DFT results

Crystal, Symmetry, Functional, Result
SnGeSSe, P3m1, SevenNet-l3i5 (machine-learned potential), cell volume V 106.2 Å³; number of formula units Z 1
Ru2O5, C2/m, DFT-r2SCAN, unit-cell volume (Z = 2) 174.3 Å³